r²SCAN+rVV10 run on Ag2Cl4F2Tc in C2/m finished: unit-cell volume = 329.9 Å³, number of formula units Z = 2
MACE-MPA-0 (machine-learned potential) run on SrHOI in P63mc finished: unit cell volume (Z = 2) = 187.1 Å³
DFT-PBEsol run on AsN2Nb4P in P-6m2 finished: unit cell volume (8 atoms) = 107.8 Å³
r²SCAN+U run on FeScTaO5 in Cc finished: cell volume = 379.5 Å³, number of formula units Z = 4, volume per atom = 11.86 Å³
r²SCAN+rVV10 run on pyrite-type As2Pd finished: volume of the conventional unit cell = 216.7 Å³, number of atoms in the cell = 12
DFT (LDA) run on Pt in Fm-3m finished: unit cell volume (4 atoms) = 58.71 Å³
MACE-MPA-0 (machine-learned potential) run on Ca12O4SiSn3 in Im-3m finished: conventional cell volume = 910.5 Å³, number of atoms in the cell = 40
DFT-r2SCAN run on HfSi3C4 in P3m1 finished: unit-cell volume = 186.3 Å³, number of atoms in the cell = 16